Computed values

RhV15 in Pm-3m, No. 221 by DFT-r2SCAN => electrons per atom (filled shells, V 3d) 4.0, band centre from the Fermi level (filled shells, V 3d) -1.39 eV, electrons per atom (filled shells, Rh 4d) 8.2, band centre from the Fermi level (filled shells, Rh 4d) -3.62 eV
ordered CuGaTe0.5Se1.5 in C2, No. 5 by r2SCAN + spin-orbit coupling (remark: The undoped crystal's own electrons and holes change the coefficient by 10 μV/K or more up to 10¹⁸ per cm³ at 600 K and up to 10¹⁹ at 900 K, and the second set's often at heavier doping and lower temperature too. Those values, of which some even have their sign reversed, hang on the gap, and on giving electrons and holes the same relaxation time. r2SCAN usually makes a gap too narrow. HSE06 gives these bands a gap of 1.22 eV) => undoped conductivity over relaxation time (third, 300 K) 4.4e-05 ×10¹⁸ per Ω m s, undoped conductivity over relaxation time (third, 600 K) 0.021 ×10¹⁸ per Ω m s, undoped conductivity over relaxation time (third, 900 K) 0.21 ×10¹⁸ per Ω m s
PtIr2V3 in P4/mmm, No. 123, (100) facet, terminated by 3 V, with Ir2Pt beneath by DFT-r2SCAN => work function 3.8 eV
FeMnCsCl6 in P312, No. 149 by r2SCAN+U+rVV10 => mean Bader basin volume (Cs) 38.6 Å³, mean Bader basin volume (Mn) 11.2 Å³, mean Bader basin volume (Fe) 9.2 Å³, mean Bader basin volume (Cl) 31.0 Å³